DFT results

Q: What does r²SCAN+rVV10 give for C15H15N3O5 (#2)?
A: The electrons per atom (filled shells, N 2p) is 3.7 and the band centre from the valence band top (filled shells, N 2p) is -4.55 eV.

Task: estimate the r2SCAN result for Ni12Ga3Si (#123).
Answer: shear modulus 98.7 GPa, Young's modulus 256 GPa, Poisson ratio 0.30, density 8.96 g/cm³, hydrostatic bulk modulus 211 GPa and universal anisotropy index 0.83